Calculated properties

Calculations on rhombohedral Fe3 Ga2 (R-3m, rhombohedral) with PBEsol+DMFT yield an electronic specific heat coefficient C_el/T of 101.35 mJ/(mol K²).